DFT results

Within r²SCAN+D3(BJ), SbGaSe2Te (Cm, #8) is found to have a cell volume (Z = 4) of 535.4 Å³. Nb5Pt (C2/m, #12) was studied in PET-MAD-S 1.6 (machine-learned potential), where its unit cell volume (12 atoms) equals 211.3 Å³ and its volume per atom equals 17.61 Å³. Eu2IrH6Cl (R-3m, #166) was studied in DFT (PBE), where its cell volume V (hexagonal axes) equals 429.6 Å³, its number of atoms in the cell equals 30 and its volume per atom equals 14.32 Å³. Within r2SCAN meta-GGA, Cs2PtAs2 (Cmcm, #63) is found to have a unit cell volume of 659.6 Å³ and a number of atoms in the cell of 20. RbScTe2 (P63/mmc) was studied in BEEF-vdW, where its conventional cell volume equals 284.2 Å³, its number of formula units Z equals 2 and its volume per atom equals 35.53 Å³. HgCd2ZnSb4 (P2_1, #4) was studied in HSE06 hybrid DFT, where its volume of the conventional unit cell equals 452.8 Å³, its number of formula units Z equals 2 and its volume per atom equals 28.30 Å³. Within r²SCAN+rVV10, In2Ga2P3Sb (Cmm2, #35) is found to have a conventional cell volume (16 atoms) of 395.3 Å³. Within r²SCAN+U+rVV10, Sr3Co2O5Br2 (C2) is found to have a unit cell volume of 895.7 Å³ and a number of atoms in the cell of 48. CdHg2MgS4 (Cm, #8) was studied in DFT (PBEsol), where its conventional cell volume (16 atoms) equals 391.0 Å³. Within PET-OMAD-S (machine-learned potential), Zr3Si3N8 (R3, #146) is found to have a unit cell volume (hexagonal axes, 42 atoms) of 488.0 Å³ and a volume per atom of 11.62 Å³. Within DFT (PBEsol), MgCu2O4 (I4_1/a, #88) is found to have a unit cell volume (28 atoms) of 268.0 Å³ and a volume per atom of 9.572 Å³. TmIr2P2 (P4/nmm, #129) was studied in r2SCAN meta-GGA, where its unit cell volume (10 atoms) equals 157.9 Å³ and its volume per atom equals 15.79 Å³.